DFT results

According to r²SCAN+rVV10, trigonal Mo₄Sb₆Te₁₇ (P312, No. 149) has a cell volume V of 834.3 Å³ and a number of atoms in the cell of 27.

According to SevenNet-l3i5 (machine-learned potential), tetragonal RbClF (I4/mmm, No. 139) has a cell volume V of 314.5 Å³, a number of atoms in the cell of 12 and a volume per atom of 26.21 Å³.

According to PBEsol, Hg3STe2 (Imm2) has a unit-cell volume of 375.9 Å³, a number of formula units Z of 2 and a volume per atom of 31.32 Å³.

At the r2SCAN level, orthorhombic Hf₄Fe₃Ni (Pmmm, No. 47) shows a unit-cell volume of 125.2 Å³ and a number of formula units Z of 1.

According to r²SCAN+rVV10, orthorhombic neptunium diselenide (Cmcm, No. 63) has a volume of the conventional unit cell of 301.3 Å³ and a number of formula units Z of 4.

According to HSE12, tetragonal Sc₂PN (P4/mmm, No. 123) has a volume of the conventional unit cell (4 atoms) of 60.50 Å³.

According to PBEsol, tetragonal PbGaAlSe₄ (P4/nbm, No. 125) has a unit cell volume of 357.2 Å³, a number of formula units Z of 2 and a volume per atom of 25.51 Å³.

According to PET-OMat-S (machine-learned potential), trigonal Bi₂SbS₃ (P3̄m1, No. 164) has a conventional cell volume of 148.0 Å³ and a number of atoms in the cell of 6.

According to r2SCAN, Cu2TlGaS4 (I-4) has a unit cell volume (Z = 2) of 325.9 Å³ and a volume per atom of 20.37 Å³.

At the LDA level, hexagonal TaNbN₂ (P6̄m2, No. 187) shows a conventional cell volume of 41.59 Å³ and a number of formula units Z of 1.

According to r2SCAN, Y4ScAl5 (P4/mmm) has a volume of the unit cell of 225.3 Å³ and a number of formula units Z of 1.

At the PBEsol level, cubic silver selenide (Fm3̄m, No. 225) shows a unit cell volume of 249.1 Å³, a number of atoms in the cell of 12 and a volume per atom of 20.76 Å³.

According to PBE, tetragonal PrCr₄Ge₂ (P4₂/mnm, No. 136) has a unit cell volume (14 atoms) of 226.7 Å³.

According to r²SCAN+U, triclinic Ga₇Ti₈AsF₄₈ (P1̄, No. 2) has a volume of the conventional unit cell (64 atoms) of 810.9 Å³.

At the r2SCAN level, rhombohedral Pb₄SnSe₂Te₃ (R3m, No. 160) shows a conventional cell volume (hexagonal axes, Z = 3) of 963.8 Å³.

According to r2SCAN, cubic strontium chloride has a cell volume V (Z = 4) of 341.9 Å³.

At the r2SCAN level, Tl2Pd3Se4 (Fmmm) shows a volume of the conventional unit cell of 888.8 Å³, a number of atoms in the cell of 36 and a volume per atom of 24.69 Å³.

At the HSE06 level, trigonal LuAgTe₂ (P3̄m1, No. 164) shows a cell volume V of 112.9 Å³, a number of formula units Z of 1 and a volume per atom of 28.23 Å³.

According to PBEsol, Fe2CoNi (Pmma) has a volume of the conventional unit cell of 171.7 Å³ and a number of atoms in the cell of 16.

According to PBEsol+U, hexagonal CdZnO₂ (P6₃/mmc, No. 194) has a cell volume V of 120.9 Å³, a number of formula units Z of 2 and a volume per atom of 15.11 Å³.

At the r²SCAN+U level, triclinic manganese(IV) oxyhydroxide (P1, No. 1) shows a unit-cell volume of 100.3 Å³, a number of formula units Z of 2 and a volume per atom of 8.360 Å³.

According to r²SCAN+rVV10, tetragonal La₂SbTe (P4/mmm, No. 123) has a unit cell volume of 136.8 Å³ and a number of atoms in the cell of 4.

According to WC, monoclinic SrCaGe₂Se₄ (P2/m, No. 10) has a cell volume of 202.3 Å³, a number of atoms in the cell of 8 and a volume per atom of 25.28 Å³.

According to r2SCAN, cubic V₃PtN (Pm3̄m, No. 221) has a volume of the unit cell of 59.77 Å³ and a number of formula units Z of 1.